DFT results

Crystal, Space group, Functional, Result
Zr₂TiAuN, P4/mmm, r²SCAN, interband ε2 (3 eV) 11; interband ε2 (5 eV) 6.9
V₁₂PtSi₃, Pmmm, r²SCAN, interband ε2 (3 eV) 20; interband ε2 (5 eV) 9.6
AgInSe₂, R3̄m, r²SCAN, interband ε2 (0.5 eV) 6.9; interband ε2 (0.75 eV) 2.2; interband ε2 (1 eV) 1.2; interband ε2 (1.25 eV) 0.89; interband ε2 (1.5 eV) 0.99; interband ε2 (2 eV) 2.3
TiCoNiGa, F4̄3m, r²SCAN, interband ε2 (0.5 eV) 11; interband ε2 (0.75 eV) 9.3; interband ε2 (1 eV) 14; interband ε2 (1.25 eV) 16; interband ε2 (1.5 eV) 17; interband ε2 (2 eV) 32
MnPt2Au, P4/mmm, r²SCAN, interband ε2 (0.5 eV) 33; interband ε2 (0.75 eV) 28; interband ε2 (1 eV) 23; interband ε2 (1.25 eV) 20; interband ε2 (1.5 eV) 21; interband ε2 (2 eV) 33
YRu₄B₄, I4₁/acd, r²SCAN, interband ε2 (0.5 eV) 35; interband ε2 (0.75 eV) 21; interband ε2 (1 eV) 29; interband ε2 (1.25 eV) 35; interband ε2 (1.5 eV) 31; interband ε2 (2 eV) 28
SrRhSn₄, Cmcm, r²SCAN, interband ε2 (0.5 eV) 98; interband ε2 (0.75 eV) 65; interband ε2 (1 eV) 41; interband ε2 (1.25 eV) 32; interband ε2 (1.5 eV) 29; interband ε2 (2 eV) 20
CaLaIr₂Zn, Imm2, r²SCAN, interband ε2 (0.5 eV) 27; interband ε2 (0.75 eV) 35; interband ε2 (1 eV) 23; interband ε2 (1.25 eV) 24; interband ε2 (1.5 eV) 26; interband ε2 (2 eV) 17
MoCrCoIr, Pmmm, r²SCAN, interband ε2 (3 eV) 28; interband ε2 (5 eV) 9.0
YCoGa5, P4/mmm, r²SCAN, interband ε2 (3 eV) 22; interband ε2 (5 eV) 7.8
Fe2NiRh, Cmmm, r²SCAN, interband ε2 (0.5 eV) 25; interband ε2 (0.75 eV) 21; interband ε2 (1 eV) 31; interband ε2 (1.25 eV) 28; interband ε2 (1.5 eV) 28; interband ε2 (2 eV) 27
V₂Ni, Fmmm, r²SCAN, interband ε2 (0.5 eV) 75; interband ε2 (0.75 eV) 56; interband ε2 (1 eV) 55; interband ε2 (1.25 eV) 52; interband ε2 (1.5 eV) 39; interband ε2 (2 eV) 25
LaNiZn, C2/m, r²SCAN, interband ε2 (3 eV) 14; interband ε2 (5 eV) 5.4
Ca₂CuN₂, I4/mmm, r²SCAN, interband ε2 (0.5 eV) 12; interband ε2 (0.75 eV) 5.5; interband ε2 (1 eV) 3.3; interband ε2 (1.25 eV) 13; interband ε2 (1.5 eV) 2.3; interband ε2 (2 eV) 1.4
Ca2PtCu3Ge4, P-4m2, r²SCAN, interband ε2 (3 eV) 8.0; interband ε2 (5 eV) 7.8
La₂Ag₂Zn₁₅, R3̄m, r²SCAN, interband ε2 (3 eV) 11; interband ε2 (5 eV) 6.1
La₈MgAg₂, C2/m, r²SCAN, interband ε2 (3 eV) 8.3; interband ε2 (5 eV) 3.7
AuZn8, I4/mmm, r²SCAN, interband ε2 (0.5 eV) 187; interband ε2 (0.75 eV) 102; interband ε2 (1 eV) 63; interband ε2 (1.25 eV) 35; interband ε2 (1.5 eV) 21; interband ε2 (2 eV) 10
V6SiP, Pm-3, r²SCAN, interband ε2 (0.5 eV) 72; interband ε2 (0.75 eV) 51; interband ε2 (1 eV) 45; interband ε2 (1.25 eV) 54; interband ε2 (1.5 eV) 35; interband ε2 (2 eV) 33
Ba₂Y₂Bi₂S, I4/mmm, r2SCAN+rVV10, interband ε2 (0.5 eV) 30; interband ε2 (0.75 eV) 13; interband ε2 (1 eV) 8.1; interband ε2 (1.25 eV) 6.0; interband ε2 (1.5 eV) 5.1; interband ε2 (2 eV) 9.6
hexagonal BaZrSe₃, -, r2SCAN+rVV10, interband ε2 (0.5 eV) 4.9; interband ε2 (0.75 eV) 5.5; interband ε2 (1 eV) 13; interband ε2 (1.25 eV) 3.7; interband ε2 (1.5 eV) 2.0; interband ε2 (2 eV) 3.5
SrAuGe, P6₃/mmc, r²SCAN, interband ε2 (3 eV) 3.2; interband ε2 (5 eV) 5.8
BaMg2Sn2, P4/nmm, r²SCAN, interband ε2 (3 eV) 18; interband ε2 (5 eV) 4.6
Nb₈PdGe₂Sb₄, I4̄2m, r²SCAN, interband ε2 (0.5 eV) 52; interband ε2 (0.75 eV) 31; interband ε2 (1 eV) 29; interband ε2 (1.25 eV) 29; interband ε2 (1.5 eV) 29; interband ε2 (2 eV) 22
Mg₃HfZr₁₂, P4/mmm, r²SCAN, interband ε2 (3 eV) 16; interband ε2 (5 eV) 6.1
CuGa₂Te₄, P4̄2m, r2SCAN+rVV10, interband ε2 (0.5 eV) 12; interband ε2 (0.75 eV) 4.9; interband ε2 (1 eV) 2.2; interband ε2 (1.25 eV) 2.0; interband ε2 (1.5 eV) 2.0; interband ε2 (2 eV) 1.8
L21 ScNi₂Ga, -, r²SCAN, interband ε2 (0.5 eV) 26; interband ε2 (0.75 eV) 23; interband ε2 (1 eV) 24; interband ε2 (1.25 eV) 30; interband ε2 (1.5 eV) 15; interband ε2 (2 eV) 15
Mg₅Rh₂, Ibam, r²SCAN, interband ε2 (3 eV) 11; interband ε2 (5 eV) 2.6
CaNi₂Zn₂, I4/mmm, r²SCAN, interband ε2 (0.5 eV) 74; interband ε2 (0.75 eV) 69; interband ε2 (1 eV) 45; interband ε2 (1.25 eV) 34; interband ε2 (1.5 eV) 22; interband ε2 (2 eV) 13
SrCaPd₂As₂, P3̄m1, r²SCAN, interband ε2 (0.5 eV) 2.1; interband ε2 (0.75 eV) 8.4; interband ε2 (1 eV) 21; interband ε2 (1.25 eV) 4.1; interband ε2 (1.5 eV) 2.0; interband ε2 (2 eV) 9.7
Ti₅C₄O, R3̄m, r²SCAN, interband ε2 (3 eV) 12; interband ε2 (5 eV) 11
Pd2Pt5Cu2, C2/m, r²SCAN, interband ε2 (3 eV) 11; interband ε2 (5 eV) 4.7